Computed values

With HSE06, we obtain for Ge on Y's site in amorphous Y2O3 (mean over sites) (remark: this method missed its lab check; a learned potential made the glass) an unrelaxed charge transition level from E_VBM, 0 → +1 in the 0 geometry of 1.09 eV, an E_CBM − ε_vert(0→+1) of 4.07 eV, an unrelaxed charge transition level from E_VBM, 0 → -1 in the 0 geometry of 4.02 eV, an E_CBM − ε_vert(0→-1) of 1.13 eV, an unrelaxed charge transition level from E_VBM, -1 → 0 in the -1 geometry of 0.86 eV and an E_CBM − ε_vert(-1→0) of 4.29 eV. Calculations on an interstitial H atom (H_i) in amorphous N18.18O45.45Si36.36 (mean over sites) with HSE06 (remark: this method missed its lab check in oxides; a learned potential made the glass; HSE06 spreads holes too much in silica; only 1 of 6 sites gave a value) yield an unrelaxed charge transition level from E_VBM, 0 → +1 in the 0 geometry of 0.07 eV, an E_CBM − ε_vert(0→+1) of 5.02 eV, an unrelaxed charge transition level from E_VBM, 0 → -1 in the 0 geometry of 4.61 eV and an E_CBM − ε_vert(0→-1) of 0.47 eV. With HSE06, we obtain for a Rh-for-Zr substitution (Rh_Zr) in amorphous O66.67Zr33.33 (mean over sites) (remark: this method missed its lab check; a learned potential made the glass) an unrelaxed charge transition level from E_VBM, -1 → 0 in the -1 geometry of 1.04 eV, an E_CBM − ε_vert(-1→0) of 4.16 eV, an unrelaxed charge transition level from E_VBM, -1 → -2 in the -1 geometry of 5.04 eV, an E_CBM − ε_vert(-1→-2) of 0.16 eV, an unrelaxed charge transition level from E_VBM, -2 → -1 in the -2 geometry of 1.88 eV and an E_CBM − ε_vert(-2→-1) of 3.33 eV.